DFT results

According to r2SCAN+U, PuCa2KO6 (#146) has a nearest neighbours (Pu–O) of 1.99 Å, a nearest neighbours (Ca–O) of 2.29 Å and a nearest neighbours (K–O) of 2.53 Å.
According to r2SCAN+rVV10, HfInNiTe3 (#11) has a nearest neighbours (Ni–Te) of 2.54 Å, a nearest neighbours (Hf–Te) of 2.80 Å and a nearest neighbours (In–Te) of 3.23 Å.
According to DFT (r2SCAN), TaGdPb2O6 (#12) has a nearest neighbours (Ta–O) of 1.98 Å, a nearest neighbours (Gd–O) of 2.29 Å and a nearest neighbours (Pb–O) of 2.53 Å.
At the DFT (r2SCAN) level, Sc4C2F (#166) shows a nearest neighbours (Sc–C) of 2.21 Å and a nearest neighbours (Sc–F) of 2.49 Å.